DFT results

Cr2NiAg2Se6 in C2/m, #12 was studied in r2SCAN, where its vibrational free energy (50 K) equals 26 meV/atom, its vibrational free energy (100 K) equals 21 meV/atom, its vibrational free energy (200 K) equals -2 meV/atom, its vibrational free energy (298 K) equals -36 meV/atom, its vibrational free energy (600 K) equals -185 meV/atom and its vibrational free energy (1000 K) equals -441 meV/atom. Within r2SCAN, Ac in Fm-3m is found to have a vibrational free energy (50 K) of 4 meV/atom, a vibrational free energy (100 K) of -11 meV/atom, a vibrational free energy (200 K) of -59 meV/atom, a vibrational free energy (298 K) of -119 meV/atom, a vibrational free energy (600 K) of -349 meV/atom and a vibrational free energy (1000 K) of -713 meV/atom. Ti2Al2BaO8 in P-3, #147 was studied in r2SCAN, where its vibrational free energy (50 K) equals 76 meV/atom, its vibrational free energy (100 K) equals 74 meV/atom, its vibrational free energy (200 K) equals 64 meV/atom, its vibrational free energy (298 K) equals 47 meV/atom, its vibrational free energy (600 K) equals -38 meV/atom and its vibrational free energy (1000 K) equals -205 meV/atom. Within r2SCAN, Sr3ScIrO6 in R-3c is found to have a vibrational free energy (50 K) of 56 meV/atom, a vibrational free energy (100 K) of 54 meV/atom, a vibrational free energy (200 K) of 44 meV/atom, a vibrational free energy (298 K) of 25 meV/atom, a vibrational free energy (600 K) of -71 meV/atom and a vibrational free energy (1000 K) of -255 meV/atom. Within r2SCAN, ZrPdF6 in P-31c, #163 is found to have a vibrational free energy (50 K) of 48 meV/atom, a vibrational free energy (100 K) of 45 meV/atom, a vibrational free energy (200 K) of 31 meV/atom, a vibrational free energy (298 K) of 7 meV/atom, a vibrational free energy (600 K) of -104 meV/atom and a vibrational free energy (1000 K) of -309 meV/atom. HfCs2S3 in Cmcm, #63 was studied in r2SCAN+rVV10, where its vibrational free energy (50 K) equals 26 meV/atom, its vibrational free energy (100 K) equals 19 meV/atom, its vibrational free energy (200 K) equals -8 meV/atom, its vibrational free energy (298 K) equals -46 meV/atom, its vibrational free energy (600 K) equals -206 meV/atom and its vibrational free energy (1000 K) equals -476 meV/atom. Within r2SCAN+U, MgCr2O4 in Cmcm is found to have a vibrational free energy (50 K) of 75 meV/atom, a vibrational free energy (100 K) of 75 meV/atom, a vibrational free energy (200 K) of 69 meV/atom, a vibrational free energy (298 K) of 58 meV/atom, a vibrational free energy (600 K) of -13 meV/atom and a vibrational free energy (1000 K) of -160 meV/atom. Within r2SCAN, ZnS in P3m1 is found to have a vibrational free energy (50 K) of 39 meV/atom, a vibrational free energy (100 K) of 36 meV/atom, a vibrational free energy (200 K) of 21 meV/atom, a vibrational free energy (298 K) of -5 meV/atom, a vibrational free energy (600 K) of -125 meV/atom and a vibrational free energy (1000 K) of -342 meV/atom.